We ran r²SCAN+rVV10 on CsPbAs (#186) and found that its calculated bandgap energy is 0.63 eV. When antiperovskite La₃AlC (compare: mixture) is calculated with BEEF-vdW against the same mixture, the ΔE vs. competing-phase mixture (BEEF-vdW) is 41 meV per atom. When AlB2-type ZrB₂ ((112̄0) in-plane biaxial strain of -2.4%, no out-of-plane cell relaxation) is calculated with PET-OMat-S (machine-learned potential), the E(ε) − E(0) is 23.69 meV per atom and the direction-averaged in-plane stress σip (positive for tension) is -16.27 GPa. We ran PBEsol on Mg₅Hg₃Sb (#193) (wavelength: 300, thickness: 10) and found that its smallest principal plasma frequency ħω_p is 4.37 eV, its principal plasma energy ratio ħω_p,mid/ħω_p,max is 0.75, its reflectivity at 300 nm is 78 %, its plasmonic quality factor −ε1/ε2 at 300 nm is 2.44, its L* value is 92 and its CIE a* is -1.